We ran r2SCAN meta-GGA on a neutral B monovacancy in YCo4B [P6/mmm] (B-rich) and found that its formation energy without structural relaxation is 1.81 eV and its change in net magnetisation is 1.3 μ_B.
We ran r2SCAN+rVV10 on a neutral O vacancy in C7H8O2S [P21/c] (site 4e at 0.04 0.6 0.18, O-rich) and found that its formation energy without structural relaxation is 2.63 eV and its change in net magnetisation is 0.0 μ_B.
When a neutral N monovacancy in Ba2TaN3 [C2/c] (site 8f at 0.19 0.34 0.37, N-rich) is calculated with r2SCAN meta-GGA, the formation energy without structural relaxation is 4.06 eV and the change in net magnetisation is 1 μ_B.
We ran r2SCAN meta-GGA on a neutral Se vacancy in Zn4SeS3 [P-43m] (Se-rich) and found that its formation energy without structural relaxation is 4.55 eV and its change in net magnetisation is 0.0 μ_B.